Simulation summary

In the lab, Tl6SI4 (P4/mnc) shows a band gap of 2.1 eV. We ran CAM-B3LYP on Tl₆SI₄ (P4/mnc, tetragonal) (on the r2SCAN+rVV10 structure) and found that its calculated smallest valence-to-conduction band separation at the same k-point is 4.41 eV.
We ran HSE06 on Fr₂KAmF₆ (Fm-3m, cubic) and found that its calculated smallest valence-to-conduction band separation at the same k-point is 3.72 eV.
We ran r²SCAN on KVF6 (R-3m) and found that its calculated smallest valence-to-conduction band separation at the same k-point is 3.43 eV.
We ran HSE06 on Pb(HF2)F3 (C2/c) and found that its calculated smallest valence-to-conduction band separation at the same k-point is 4.33 eV, its calculated SOC-corrected band gap is 4.34 eV and its calculated smallest same-k valence-to-conduction gap with SOC is 4.34 eV.
When Zn₃MnS₄ (P3m1, trigonal) is calculated with HSE06, the calculated smallest valence-to-conduction band separation at the same k-point is 3.40 eV.
When K₃LaSb₂O₆ (P-3m1, trigonal) is calculated with HSE06, the calculated smallest valence-to-conduction band separation at the same k-point is 4.46 eV, the calculated SOC-corrected band gap is 4.05 eV and the calculated smallest same-k valence-to-conduction gap with SOC is 4.39 eV.
As measured, MgTe (P63mc) has a band gap of 3.49 eV (β, wurtzite, direct). We ran r2SCANh on wurtzite MgTe (P63mc) (on the r2SCAN+rVV10 structure) and found that its calculated smallest valence-to-conduction band separation at the same k-point is 3.69 eV.
When C₁₅H₁₇N₃O₄ (P-1, triclinic) is calculated with HSE06, the calculated smallest valence-to-conduction band separation at the same k-point is 3.61 eV and the calculated SOC-corrected band gap is 3.52 eV.
When C₁₄H₁₀ClNO₃S (P-1, triclinic) is calculated with HSE06, the calculated smallest valence-to-conduction band separation at the same k-point is 3.60 eV and the calculated SOC-corrected band gap is 3.60 eV.
When (SF₃)(BF₄) (F23, cubic) is calculated with HSE06, the calculated smallest valence-to-conduction band separation at the same k-point is 7.15 eV.
When PdPaF₆ (P-1, triclinic) is calculated with r2SCAN+rVV10, the calculated smallest valence-to-conduction band separation at the same k-point is 0.65 eV and the calculated SOC-corrected band gap is 0.47 eV.
When SnTe (NaCl type, Fm-3m) is measured, the band gap is 0.18 eV (300 K). When SnTe (rock salt) is measured, the band gap is 0.18 eV (300 K, direct). When SnTe (Pnma, orthorhombic) is calculated with HSE06, the calculated smallest valence-to-conduction band separation at the same k-point is 0.94 eV, the calculated SOC-corrected band gap is 0.37 eV and the calculated smallest same-k valence-to-conduction gap with SOC is 0.81 eV.